Simulation summary

PuRu2Si2 in Fmmm; DFT (PBEsol) (remark: not the ground state); longest distance from Pu to its first shell of neighbours 3.164 Å